Calculated properties

formula; space group; method; result
Ni3Sr; R-3m; r2SCAN; "second-order elastic constant C13 20.38 GPa; second-order elastic constant C33 137.0 GPa; second-order elastic constant C44 13.34 GPa; Voigt-Reuss-Hill Poisson ratio ν_VRH 0.304"
Co3Cu2Ni; P-6m2; PBEsol; "second-order elastic constant C13 117.6 GPa; second-order elastic constant C33 372.2 GPa; second-order elastic constant C44 66.70 GPa; maximum local spin moment 1.592 μB; Voigt-Reuss-Hill Poisson ratio ν_VRH 0.333; longitudinal acoustic velocity (polycrystalline average) 5.811 km s⁻¹"
ReSe2Te2W; P3m1; rVV10; "second-order elastic constant C13 19.93 GPa; second-order elastic constant C33 53.30 GPa; second-order elastic constant C44 15.56 GPa; maximum local spin moment 0.565 μB; Voigt-Reuss-Hill Poisson ratio ν_VRH 0.294"
MgHgZn3S5; R3m; PBEsol; "second-order elastic constant C13 45.95 GPa; second-order elastic constant C33 125.8 GPa; second-order elastic constant C44 21.19 GPa; Voigt-Reuss-Hill Poisson ratio ν_VRH 0.338; longitudinal acoustic velocity (polycrystalline average) 4.712 km s⁻¹; aggregate shear-wave velocity V_S 2.331 km s⁻¹"
Ni8Ru; I4/mmm; r2SCAN; "second-order elastic constant C13 173.1 GPa; second-order elastic constant C33 307.8 GPa; second-order elastic constant C44 146.0 GPa; maximum local spin moment 1.608 μB; Voigt-Reuss-Hill Poisson ratio ν_VRH 0.291; longitudinal acoustic velocity (polycrystalline average) 6.152 km s⁻¹"
AsCsP2Zn4; P4/mmm; HSE06; "second-order elastic constant C13 16.66 GPa; second-order elastic constant C33 55.14 GPa; second-order elastic constant C44 16.98 GPa; Voigt-Reuss-Hill Poisson ratio ν_VRH 0.239; longitudinal acoustic velocity (polycrystalline average) 3.793 km s⁻¹; aggregate shear-wave velocity V_S 2.220 km s⁻¹"